Computed values

formula  symmetry  case  theory  remark  result
trigonal Ti$_{2}$Rh$_{3}$Ga  P$\bar{3}$m1  -  DFT-r2SCAN  -  bulk resistivity times mean free path along the axis where the product is largest 20.5 ×10⁻¹⁶ Ω m²
trigonal ThIrAl  P31m  $\mathrm{Ru_{Ir}}$ defect (next to 3 Al and 6 Th), 1 in every 9 substituted  DFT-r2SCAN  -  lattice parameter along the a axis 7.170 Å; cell parameter along the c axis 4.163 Å; ⟨d$_{NN}$⟩ (dopant site, 9-fold coordination) 2.935 Å; per-atom volume change ΔV/V$_{0}$ -0.285 %
orthorhombic Sc$_{2}$InSe$_{4}$  Cmcm  -  DFT-r2SCAN  metallic, and in good metals electrons carry most of the heat  bulk/shear modulus ratio 2.00; longitudinal speed of sound 4.33 km s⁻¹; v$_{t}$ 2.37 km s⁻¹; mean sound velocity v$_{m}$ 2.64 km s⁻¹; θ$_{D}$ 274 K; minimum lattice thermal conductivity 0.61 W/mK
monoclinic Ba$_{2}$Ru$_{3}$O$_{10}$  C2/m  (1 0 0) facet  DFT-r2SCAN  -  specific surface energy 0.62 J m-2